Simulation summary

Within r²SCAN, CrMn$_{2}$ZnO$_{6}$ (R3) is found to have a cell volume (hexagonal axes, Z = 3) of 292.2 Å³.
Within r²SCAN, RbCsI$_{2}$ (R$\bar{3}$m) is found to have a unit cell volume (hexagonal axes) of 656.5 Å³ and a number of atoms in the cell of 12.
PuGdO$_{4}$ (I4$_{1}$/amd) was studied in r2SCAN+U, where its unit cell volume (24 atoms) equals 307.4 Å³.
zincblende SiGe was studied in GGA-PBEsol, where its unit-cell volume equals 169.6 Å³ and its number of atoms in the cell equals 8.
HfTa4W5 (P4/mmm) was studied in r²SCAN, where its unit-cell volume (10 atoms) equals 171.3 Å³.
Fe$_{3}$CuO$_{6}$ (R3) was studied in r2SCAN+U, where its cell volume (hexagonal axes, Z = 3) equals 298.8 Å³ and its volume per atom equals 9.960 Å³.
Ru$_{7}$Rh (Fm$\bar{3}$m) was studied in r²SCAN, where its unit-cell volume (32 atoms) equals 433.9 Å³.
Within GGA-PBEsol, Au7Cd2Ag (Cm) is found to have a volume of the unit cell of 347.2 Å³, a number of formula units Z of 2 and a volume per atom of 17.36 Å³.